Within r2SCAN+U, CoGaAlO4 (P41, No. 76) is found to have a Co root mean square displacement (1D RMSD) at 298 K of 0.063 Å, a Ga root mean square displacement (1D RMSD) at 298 K of 0.057 Å, an Al root mean square displacement (1D RMSD) at 298 K of 0.058 Å and an O root mean square displacement (1D RMSD) at 298 K of 0.065 Å.